Simulation summary

Compound & Symmetry & Case & Functional & Remark & Result \\
\hline
La$_2$BiN & P4/nmm & positive charge carriers (holes) & r2SCAN with spin–orbit coupling & The undoped crystal's own electrons and holes change the coefficient by 10 μV/K or more up to 10²⁰ per cm³ at 300 K, up to 10²⁰ at 600 K and up to 10²¹ at 900 K, and the second set's often at heavier doping and lower temperature too. Those values, of which some even have their sign reversed, hang on the overlap, and on giving electrons and holes the same relaxation time. r2SCAN can close a real gap & Seebeck coefficient α for a doping density of 1e+18/cm³ at 900 K 1 μV/K; Seebeck coefficient α for a doping density of 1e+19/cm³ at 900 K 3 μV/K; Seebeck coefficient α for a doping density of 1e+20/cm³ at 900 K 22 μV/K; Seebeck coefficient α for a doping density of 1e+21/cm³ at 900 K 92 μV/K \\
vanadium pentoxide (V$_2$O$_5$) & Cmcm & positive charge carriers (holes) & r2SCAN with spin–orbit coupling & The holes are so heavy that they may hop rather than move in bands, which the calculation assumes & Seebeck coefficient α for a doping density of 1e+18/cm³ at 900 K 878 μV/K; Seebeck coefficient α for a doping density of 1e+19/cm³ at 900 K 679 μV/K; Seebeck coefficient α for a doping density of 1e+20/cm³ at 900 K 481 μV/K; Seebeck coefficient α for a doping density of 1e+21/cm³ at 900 K 282 μV/K \\
Cu$_2$InGaO$_4$ & P$\bar{3}$m1 & negative charge carriers (e⁻) & HSE06 with spin–orbit coupling & - & Seebeck coefficient α for a doping density of 1e+18/cm³ at 900 K -533 μV/K; Seebeck coefficient α for a doping density of 1e+19/cm³ at 900 K -336 μV/K; Seebeck coefficient α for a doping density of 1e+20/cm³ at 900 K -154 μV/K \\
Ba$_3$Ga$_2$Sb$_4$ & C2/m & positive charge carriers (holes) & HSE06 with spin–orbit coupling & - & Seebeck coefficient α for a doping density of 1e+21/cm³ at 900 K 42 μV/K \\
TlBa$_2$(OH)$_7$ & C2/c & positive charge carriers (holes) & r2SCAN with spin–orbit coupling & The holes are so heavy that they may hop rather than move in bands, which the calculation assumes & Seebeck coefficient α for a doping density of 1e+18/cm³ at 900 K 791 μV/K; Seebeck coefficient α for a doping density of 1e+19/cm³ at 900 K 593 μV/K; Seebeck coefficient α for a doping density of 1e+20/cm³ at 900 K 394 μV/K; Seebeck coefficient α for a doping density of 1e+21/cm³ at 900 K 194 μV/K \\
trirutile magnesium tantalate & - & negative charge carriers (e⁻) & r2SCAN with spin–orbit coupling & - & Seebeck coefficient α for a doping density of 1e+18/cm³ at 900 K -765 μV/K; Seebeck coefficient α for a doping density of 1e+19/cm³ at 900 K -566 μV/K; Seebeck coefficient α for a doping density of 1e+20/cm³ at 900 K -368 μV/K; Seebeck coefficient α for a doping density of 1e+21/cm³ at 900 K -168 μV/K \\
BaMg2Pb2 & P4/nmm & electrons & HSE06 with spin–orbit coupling & - & Seebeck coefficient α for a doping density of 1e+18/cm³ at 900 K -45 μV/K; Seebeck coefficient α for a doping density of 1e+19/cm³ at 900 K -45 μV/K; Seebeck coefficient α for a doping density of 1e+20/cm³ at 900 K -42 μV/K \\
Ag$_3$SbS$_4$ & Pmn2$_1$ & positive charge carriers (holes) & HSE06 with spin–orbit coupling & - & Seebeck coefficient α for a doping density of 1e+18/cm³ at 900 K 719 μV/K; Seebeck coefficient α for a doping density of 1e+19/cm³ at 900 K 529 μV/K; Seebeck coefficient α for a doping density of 1e+20/cm³ at 900 K 336 μV/K; Seebeck coefficient α for a doping density of 1e+21/cm³ at 900 K 164 μV/K \\
Y$_3$CuSiS$_7$ & P6$_3$ & positive charge carriers (holes) & HSE06 with spin–orbit coupling & - & Seebeck coefficient α for a doping density of 1e+18/cm³ at 900 K 724 μV/K; Seebeck coefficient α for a doping density of 1e+19/cm³ at 900 K 525 μV/K; Seebeck coefficient α for a doping density of 1e+20/cm³ at 900 K 328 μV/K; Seebeck coefficient α for a doping density of 1e+21/cm³ at 900 K 140 μV/K \\
Ba$_2$PdTiO$_6$ & Fm$\bar{3}$m & positive charge carriers (holes) & HSE06 with spin–orbit coupling & - & Seebeck coefficient α for a doping density of 1e+18/cm³ at 900 K 916 μV/K; Seebeck coefficient α for a doping density of 1e+19/cm³ at 900 K 718 μV/K; Seebeck coefficient α for a doping density of 1e+20/cm³ at 900 K 519 μV/K; Seebeck coefficient α for a doping density of 1e+21/cm³ at 900 K 322 μV/K \\
yttrium nitrate (Y(NO$_3$)$_3$) & P2$_1$/c & positive charge carriers (holes) & HSE06 with spin–orbit coupling & The holes are so heavy that they may hop rather than move in bands, which the calculation assumes & Seebeck coefficient α for a doping density of 1e+18/cm³ at 900 K 827 μV/K; Seebeck coefficient α for a doping density of 1e+19/cm³ at 900 K 628 μV/K; Seebeck coefficient α for a doping density of 1e+20/cm³ at 900 K 430 μV/K; Seebeck coefficient α for a doping density of 1e+21/cm³ at 900 K 230 μV/K \\
PdSnS$_3$ & C2/m & negative charge carriers (e⁻) & HSE06 with spin–orbit coupling & - & Seebeck coefficient α for a doping density of 1e+18/cm³ at 900 K -631 μV/K; Seebeck coefficient α for a doping density of 1e+19/cm³ at 900 K -434 μV/K; Seebeck coefficient α for a doping density of 1e+20/cm³ at 900 K -245 μV/K; Seebeck coefficient α for a doping density of 1e+21/cm³ at 900 K -109 μV/K \\
BeCN$_2$ & I$\bar{4}$m2 & negative charge carriers (e⁻) & HSE06 with spin–orbit coupling & - & Seebeck coefficient α for a doping density of 1e+18/cm³ at 900 K -714 μV/K; Seebeck coefficient α for a doping density of 1e+19/cm³ at 900 K -516 μV/K; Seebeck coefficient α for a doping density of 1e+20/cm³ at 900 K -321 μV/K; Seebeck coefficient α for a doping density of 1e+21/cm³ at 900 K -158 μV/K \\
calcium-ferrite-type CaGa2O4 & Pnma & electrons & r2SCAN with spin–orbit coupling & - & Seebeck coefficient α for a doping density of 1e+18/cm³ at 900 K -493 μV/K; Seebeck coefficient α for a doping density of 1e+19/cm³ at 900 K -298 μV/K; Seebeck coefficient α for a doping density of 1e+20/cm³ at 900 K -125 μV/K \\
BiInF6 & R-3 & holes & r2SCAN with spin–orbit coupling & - & Seebeck coefficient α for a doping density of 1e+18/cm³ at 900 K 792 μV/K; Seebeck coefficient α for a doping density of 1e+19/cm³ at 900 K 594 μV/K; Seebeck coefficient α for a doping density of 1e+20/cm³ at 900 K 396 μV/K; Seebeck coefficient α for a doping density of 1e+21/cm³ at 900 K 196 μV/K \\
Ag$_2$CdGeTeSe$_3$ & Cm & positive charge carriers (holes) & r2SCAN with spin–orbit coupling & The undoped crystal's own electrons and holes change the coefficient by 10 μV/K or more up to 10¹⁸ per cm³ at 300 K, up to 10¹⁹ at 600 K and up to 10²⁰ at 900 K, and the second set's often at heavier doping and lower temperature too. Those values, of which some even have their sign reversed, hang on the gap, and on giving electrons and holes the same relaxation time. r2SCAN usually makes a gap too narrow. HSE06 gives these bands a gap of 0.65 eV & Seebeck coefficient α for a doping density of 1e+18/cm³ at 900 K -74 μV/K; Seebeck coefficient α for a doping density of 1e+19/cm³ at 900 K 18 μV/K; Seebeck coefficient α for a doping density of 1e+20/cm³ at 900 K 270 μV/K; Seebeck coefficient α for a doping density of 1e+21/cm³ at 900 K 132 μV/K \\
Er(OH)2Cl & P21/m & electrons & HSE06 & - & Seebeck coefficient α for a doping density of 1e+18/cm³ at 900 K -644 μV/K; Seebeck coefficient α for a doping density of 1e+19/cm³ at 900 K -447 μV/K; Seebeck coefficient α for a doping density of 1e+20/cm³ at 900 K -255 μV/K; Seebeck coefficient α for a doping density of 1e+21/cm³ at 900 K -100 μV/K \\
monoclinic sodium antimony disulfide & - & negative charge carriers (e⁻) & r2SCAN with spin–orbit coupling & - & Seebeck coefficient α for a doping density of 1e+18/cm³ at 900 K -703 μV/K; Seebeck coefficient α for a doping density of 1e+19/cm³ at 900 K -512 μV/K; Seebeck coefficient α for a doping density of 1e+20/cm³ at 900 K -315 μV/K; Seebeck coefficient α for a doping density of 1e+21/cm³ at 900 K -128 μV/K \\
Ba3ZnSb2O9 & P63/mmc & electrons & r2SCAN with spin–orbit coupling & - & Seebeck coefficient α for a doping density of 1e+18/cm³ at 900 K -496 μV/K; Seebeck coefficient α for a doping density of 1e+19/cm³ at 900 K -301 μV/K; Seebeck coefficient α for a doping density of 1e+20/cm³ at 900 K -126 μV/K \\
ferroelectric LiNbO3 & R3c & holes & r2SCAN with spin–orbit coupling & - & Seebeck coefficient α for a doping density of 1e+18/cm³ at 900 K 921 μV/K; Seebeck coefficient α for a doping density of 1e+19/cm³ at 900 K 723 μV/K; Seebeck coefficient α for a doping density of 1e+20/cm³ at 900 K 525 μV/K; Seebeck coefficient α for a doping density of 1e+21/cm³ at 900 K 328 μV/K \\
Ca$_3$Al$_2$Si$_2$ & Immm & positive charge carriers (holes) & r2SCAN with spin–orbit coupling & The undoped crystal's own electrons and holes change the coefficient by 10 μV/K or more up to 10²¹ per cm³ at 300 K, up to 10²¹ at 600 K and up to 10²¹ at 900 K, and the second set's often at heavier doping and lower temperature too. Those values, of which some even have their sign reversed, hang on the overlap, and on giving electrons and holes the same relaxation time. r2SCAN can close a real gap. HSE06 gives these bands no gap & Seebeck coefficient α for a doping density of 1e+18/cm³ at 900 K -4 μV/K; Seebeck coefficient α for a doping density of 1e+19/cm³ at 900 K -4 μV/K; Seebeck coefficient α for a doping density of 1e+20/cm³ at 900 K -5 μV/K; Seebeck coefficient α for a doping density of 1e+21/cm³ at 900 K -8 μV/K \\
Ba$_5$As$_2$OS & Cmc2$_1$ & negative charge carriers (e⁻) & r2SCAN with spin–orbit coupling & The undoped crystal's own electrons and holes change the coefficient by 10 μV/K or more up to 10¹⁸ per cm³ at 900 K, and the second set's often at heavier doping and lower temperature too. Those values hang on the gap, and on giving electrons and holes the same relaxation time. r2SCAN usually makes a gap too narrow. HSE06 gives these bands a gap of 1.12 eV & Seebeck coefficient α for a doping density of 1e+18/cm³ at 900 K -453 μV/K; Seebeck coefficient α for a doping density of 1e+19/cm³ at 900 K -360 μV/K; Seebeck coefficient α for a doping density of 1e+20/cm³ at 900 K -174 μV/K \\
lithium hydrogen sulfate (LiHSO$_4$) & P2$_1$/c & negative charge carriers (e⁻) & HSE06 with spin–orbit coupling & - & Seebeck coefficient α for a doping density of 1e+18/cm³ at 900 K -571 μV/K; Seebeck coefficient α for a doping density of 1e+19/cm³ at 900 K -374 μV/K; Seebeck coefficient α for a doping density of 1e+20/cm³ at 900 K -186 μV/K \\
magnesium plumbide (Mg$_2$Pb) & Fm$\bar{3}$m & positive charge carriers (holes) & HSE06 with spin–orbit coupling & - & Seebeck coefficient α for a doping density of 1e+18/cm³ at 900 K -80 μV/K; Seebeck coefficient α for a doping density of 1e+19/cm³ at 900 K -77 μV/K; Seebeck coefficient α for a doping density of 1e+20/cm³ at 900 K -48 μV/K; Seebeck coefficient α for a doping density of 1e+21/cm³ at 900 K 54 μV/K \\
SnB2O3F2 & P31m & holes & r2SCAN with spin–orbit coupling & - & Seebeck coefficient α for a doping density of 1e+18/cm³ at 900 K 801 μV/K; Seebeck coefficient α for a doping density of 1e+19/cm³ at 900 K 603 μV/K; Seebeck coefficient α for a doping density of 1e+20/cm³ at 900 K 406 μV/K; Seebeck coefficient α for a doping density of 1e+21/cm³ at 900 K 217 μV/K \\
Cu$_2$ZnSiSe$_3$S & Cm & positive charge carriers (holes) & r2SCAN with spin–orbit coupling & The undoped crystal's own electrons and holes change the coefficient by 10 μV/K or more up to 10¹⁸ per cm³ at 900 K, and the second set's often at heavier doping and lower temperature too. Those values hang on the gap, and on giving electrons and holes the same relaxation time. r2SCAN usually makes a gap too narrow. HSE06 gives these bands a gap of 1.75 eV & Seebeck coefficient α for a doping density of 1e+18/cm³ at 900 K 669 μV/K; Seebeck coefficient α for a doping density of 1e+19/cm³ at 900 K 554 μV/K; Seebeck coefficient α for a doping density of 1e+20/cm³ at 900 K 361 μV/K; Seebeck coefficient α for a doping density of 1e+21/cm³ at 900 K 187 μV/K \\
CsSb$_2$S$_4$ & P$\bar{1}$ & positive charge carriers (holes) & r2SCAN with spin–orbit coupling & - & Seebeck coefficient α for a doping density of 1e+18/cm³ at 900 K 687 μV/K; Seebeck coefficient α for a doping density of 1e+19/cm³ at 900 K 490 μV/K; Seebeck coefficient α for a doping density of 1e+20/cm³ at 900 K 294 μV/K; Seebeck coefficient α for a doping density of 1e+21/cm³ at 900 K 114 μV/K \\
AgMoO$_3$F & P2$_1$/m & negative charge carriers (e⁻) & HSE06 with spin–orbit coupling & - & Seebeck coefficient α for a doping density of 1e+18/cm³ at 900 K -797 μV/K; Seebeck coefficient α for a doping density of 1e+19/cm³ at 900 K -599 μV/K; Seebeck coefficient α for a doping density of 1e+20/cm³ at 900 K -401 μV/K; Seebeck coefficient α for a doping density of 1e+21/cm³ at 900 K -212 μV/K \\
tetragonal sodium thiophosphate & - & negative charge carriers (e⁻) & r2SCAN with spin–orbit coupling & - & Seebeck coefficient α for a doping density of 1e+18/cm³ at 900 K -579 μV/K; Seebeck coefficient α for a doping density of 1e+19/cm³ at 900 K -382 μV/K; Seebeck coefficient α for a doping density of 1e+20/cm³ at 900 K -194 μV/K; Seebeck coefficient α for a doping density of 1e+21/cm³ at 900 K -66 μV/K \\
Cs$_2$Au$_2$SnS$_4$ & Fddd & positive charge carriers (holes) & r2SCAN with spin–orbit coupling & - & Seebeck coefficient α for a doping density of 1e+18/cm³ at 900 K 770 μV/K; Seebeck coefficient α for a doping density of 1e+19/cm³ at 900 K 572 μV/K; Seebeck coefficient α for a doping density of 1e+20/cm³ at 900 K 373 μV/K; Seebeck coefficient α for a doping density of 1e+21/cm³ at 900 K 174 μV/K \\
Hg$_2$ZnTe$_3$ & Cc & negative charge carriers (e⁻) & r2SCAN with spin–orbit coupling & The undoped crystal's own electrons and holes change the coefficient by 10 μV/K or more up to 10¹⁸ per cm³ at 600 K and up to 10¹⁹ at 900 K, and the second set's often at heavier doping and lower temperature too. Those values hang on the gap, and on giving electrons and holes the same relaxation time. r2SCAN usually makes a gap too narrow. HSE06 gives these bands a gap of 0.38 eV & Seebeck coefficient α for a doping density of 1e+18/cm³ at 900 K -74 μV/K; Seebeck coefficient α for a doping density of 1e+19/cm³ at 900 K -98 μV/K \\
SbSe$_2$ & C2/m & negative charge carriers (e⁻) & HSE06 with spin–orbit coupling & - & Seebeck coefficient α for a doping density of 1e+18/cm³ at 900 K -577 μV/K; Seebeck coefficient α for a doping density of 1e+19/cm³ at 900 K -401 μV/K; Seebeck coefficient α for a doping density of 1e+20/cm³ at 900 K -224 μV/K; Seebeck coefficient α for a doping density of 1e+21/cm³ at 900 K -89 μV/K \\